Simulation summary

lithium hexafluoroniobate in R-3, conduction electrons; HSE06 + SOC (remark: The electrons are so heavy that they may hop rather than move in bands, which the calculation assumes); Seebeck coefficient at 600 K (doping 1e+18 per cm³) -899 μV/K; Seebeck coefficient at 600 K (doping 1e+19 per cm³) -701 μV/K; Seebeck coefficient at 600 K (doping 1e+20 per cm³) -502 μV/K; Seebeck coefficient at 600 K (doping 1e+21 per cm³) -303 μV/K
VNb2O7 in P2_1/c; r2SCAN+U+rVV10; calculated band gap 1.12 eV
wurtzite BeO in P63mc, +0.75% biaxial strain in the (11-20) plane; DFT (LDA); energy relative to the unstrained cell 1.116 meV/atom; mean in-plane stress, positive in tension 3.811 GPa
SnLa2S5 in Pbam; r2SCAN+rVV10; volume 22.5 Å³ per atom
CoSc2Si3 in Cm; DFT-r2SCAN (remark: metallic, and in good metals electrons carry most of the heat); bulk over shear modulus 1.77; longitudinal sound speed 7.06 km/s; transverse sound speed 4.00 km/s; mean sound speed 4.45 km/s; Debye temperature 534 K; minimum lattice thermal conductivity 1.4 W/(m K)
In4As3P in Pmm2; HSE06 + SOC; undoped conductivity over relaxation time (900 K) 0.12 ×10¹⁸ per Ω m s
CoFeSi2 in P2_1/m, (101) slab; DFT-r2SCAN; work function 5.01 eV
zirconium in P6_3/mmc; DFT-r2SCAN; colour CIELAB (L*) 80; colour CIELAB (a*) 0.00; colour CIELAB (b*) 0.00; colour CIELAB (C*) 0.00
HoNa3Cl6 in P2_1/c; DFT-HSE06 (remark: 4f levels left out); calculated least direct gap 6.80 eV
Sn2LaMg in P4/mmm; DFT-PBEsol; calculated band gap 0.00 eV
Zn3AuPd2 in P4/mmm; DFT-r2SCAN; electrons per atom (filled shells, Pd 4d) 9.6; band centre from the Fermi level (filled shells, Pd 4d) -3.37 eV; electrons per atom (filled shells, Au 5d) 9.8; band centre from the Fermi level (filled shells, Au 5d) -5.15 eV; electrons per atom (filled shells, Zn 3d) 10; band centre from the Fermi level (filled shells, Zn 3d) -7.64 eV
CaMg3C4N8 in R-3m; DFT-PBEsol; mean electronic relative permittivity 3.433; mean lattice thermal conductivity at 300 K 9.502 W/(m K); lattice thermal conductivity across the c axis at 300 K 9.281 W/(m K); lattice thermal conductivity along the c axis at 300 K 9.943 W/(m K); mean lattice thermal conductivity at 300 K with a single isotope of each element 9.606 W/(m K); long-wavelength refractive index (mean over directions) 1.853